First-principles data

Formula, Space group, Theory, Result, measured
K2AuTaSe4, #70, r²SCAN+rVV10, energy above hull (E_hull) 2 meV/atom; cohesive energy 4.11 eV/atom; volumetric mass density 5.46 g/cm^3; SOC-corrected formation energy -1.005 eV/atom, -
Cs3MgH5, I4/mcm, r2SCAN meta-GGA, energy above hull (E_hull) 0.0 meV/atom; cohesive energy 2.03 eV/atom; volumetric mass density 3.21 g/cm^3, -
C3H10N10O, #2, r²SCAN+rVV10, energy above hull (E_hull) 278 meV/atom; cohesive energy 4.11 eV/atom; volumetric mass density 1.65 g/cm^3, -
C14H4N2O8Pb2, #15, r²SCAN+rVV10, energy above hull (E_hull) 177 meV/atom; cohesive energy 5.76 eV/atom; volumetric mass density 3.51 g/cm^3; SOC-corrected formation energy -0.541 eV/atom, -
Th2N2S, #164, r2SCAN meta-GGA, energy above hull (E_hull) 0.0 meV/atom; cohesive energy 7.16 eV/atom; volumetric mass density 8.96 g/cm^3; SOC-corrected formation energy -2.271 eV/atom, "density = 9.04 g/cm³ (Ce2O2S type, X-ray density, X-ray diffraction)"
LiBaAuSe2, Cmme, r²SCAN+rVV10, energy above hull (E_hull) 37 meV/atom; cohesive energy 3.98 eV/atom; volumetric mass density 6.69 g/cm^3; SOC-corrected formation energy -1.357 eV/atom, -
BaCoNb2O8, P-1, r²SCAN+U, energy above hull (E_hull) 147 meV/atom; volumetric mass density 4.82 g/cm^3, -
Rb2KMg2H7, #139, r2SCAN meta-GGA, energy above hull (E_hull) 2 meV/atom; cohesive energy 2.18 eV/atom; volumetric mass density 2.39 g/cm^3, -
C16H13ClO2, P1, r²SCAN+rVV10, energy above hull (E_hull) 220 meV/atom; cohesive energy 5.14 eV/atom; volumetric mass density 1.43 g/cm^3, -
CaRuF5, #14, r2SCAN meta-GGA, energy above hull (E_hull) 38 meV/atom; cohesive energy 4.68 eV/atom; volumetric mass density 3.86 g/cm^3, -
AlSCl, C2/m, r²SCAN+rVV10, energy above hull (E_hull) 20 meV/atom; cohesive energy 4.22 eV/atom; volumetric mass density 2.21 g/cm^3, AlSCl (orthorhombic): density = 1.87 g/cm³
Na2CuPd2O6, #12, r²SCAN+U, energy above hull (E_hull) 0.0 meV/atom; volumetric mass density 5.38 g/cm^3, -
Ca3O2(SO4), #36, r2SCAN meta-GGA, energy above hull (E_hull) 124 meV/atom; cohesive energy 5.22 eV/atom; volumetric mass density 2.83 g/cm^3, -
Na2BiPuS4, #10, r2SCAN meta-GGA, energy above hull (E_hull) 0.0 meV/atom; cohesive energy 3.85 eV/atom; volumetric mass density 5.44 g/cm^3; SOC-corrected formation energy -1.354 eV/atom, -
RbKNiH6, #156, r²SCAN+rVV10, energy above hull (E_hull) 46 meV/atom; cohesive energy 2.53 eV/atom; volumetric mass density 2.57 g/cm^3, -
CdZn2PBr3, #6, r²SCAN+rVV10, energy above hull (E_hull) 24 meV/atom; cohesive energy 2.55 eV/atom; volumetric mass density 4.52 g/cm^3, -
Na3VSiO4(BO3), P21/m, r²SCAN+U, energy above hull (E_hull) 40 meV/atom; volumetric mass density 2.99 g/cm^3, -
CsLiZrCl6, #163, r²SCAN+rVV10, energy above hull (E_hull) 47 meV/atom; cohesive energy 4.04 eV/atom; volumetric mass density 2.60 g/cm^3, -
Li3PdSc3O8, #166, r2SCAN meta-GGA, energy above hull (E_hull) 59 meV/atom; cohesive energy 5.58 eV/atom; volumetric mass density 4.06 g/cm^3, -
NaZnUN3, #11, r2SCAN meta-GGA, energy above hull (E_hull) 40 meV/atom; cohesive energy 4.56 eV/atom; volumetric mass density 7.24 g/cm^3; SOC-corrected formation energy -0.859 eV/atom, -
Cs2Ti2O5, #12, r2SCAN meta-GGA, energy above hull (E_hull) 0.0 meV/atom; cohesive energy 5.67 eV/atom; volumetric mass density 4.54 g/cm^3, -
Na3Tl3CoO8, #166, r2SCAN meta-GGA, energy above hull (E_hull) 56 meV/atom; cohesive energy 3.62 eV/atom; volumetric mass density 7.18 g/cm^3; SOC-corrected formation energy -1.140 eV/atom, -
Tl2ZrI5Cl, #107, r²SCAN+rVV10, energy above hull (E_hull) 50 meV/atom; cohesive energy 3.18 eV/atom; volumetric mass density 5.64 g/cm^3; SOC-corrected formation energy -0.992 eV/atom, -
Ba2CePaSb4, #10, r²SCAN+rVV10, energy above hull (E_hull) 3 meV/atom; cohesive energy 4.50 eV/atom; volumetric mass density 6.40 g/cm^3; SOC-corrected formation energy -1.157 eV/atom, -